Simulation summary

Within LAK, CsVAs$_2$O$_7$ (space group #5) (biaxial ε$_∥$ = +1.5%, (010) plane) is found to have a net magnetization of 0.18 μB/atom.
ordered Li$_2$Mg$_{0.5}$Hg$_{0.5}$ (space group #164) was studied in r2SCAN, where its net magnetization equals 0.00 μB/atom.
Within r2SCAN, Li$_2$SrGeO$_4$ (lithium strontium germanate) (space group #121) is found to have a net magnetization of 0.00 μB/atom.
ScV$_5$Ge$_5$ (space group #12) was studied in r2SCAN, where its net magnetization equals 0.07 μB/atom.
InSn$_4$Bi (space group #12) was studied in r2SCAN, where its net magnetization equals 0.00 μB/atom.
Within r2SCAN+rVV10, Rb$_2$KNpS$_4$ (space group #10) is found to have a net magnetization of 0.00 μB/atom.
ZrIrSb (space group #216) was studied in r2SCAN, where its net magnetization equals 0.00 μB/atom.
Within r2SCAN, AlHfVO6 (space group P21/m) is found to have a net magnetization of 0.00 μB/atom.
Within r2SCANh, ordered FrNdMg$_{0.5}$Cd$_{0.5}$Po$_3$ (space group #38) (remark: 4f moments left out) is found to have a net magnetization of 0.00 μB/atom.
the CrPd$_8$(100) surface (space group #139) (film 8.2 angstroms in thickness) was studied in r2SCAN (remark: not the ground state), where its net magnetization equals 0.25 μB/atom.
Within r2SCAN+rVV10, GaAl$_2$MoTe$_6$ (space group #111) is found to have a net magnetization of 0.00 μB/atom.
Within r2SCAN, Co$_5$Pt$_4$ (space group #12) is found to have a net magnetization of 1.24 μB/atom.
Na$_2$GaIO$_6$ (space group #146) was studied in r2SCAN, where its net magnetization equals 0.00 μB/atom.
ZrSnTe4 (space group P2/m) was studied in r2SCAN, where its net magnetization equals 0.00 μB/atom.
Within rVV10, TiZrVTe6 (space group Cm) (+0.8% biaxial strain in the (001) plane) is found to have a net magnetization of 0.18 μB/atom.
Zr$_6$Cr$_3$Ir$_2$Pt (space group #65) was studied in AM05, where its net magnetization equals 0.22 μB/atom.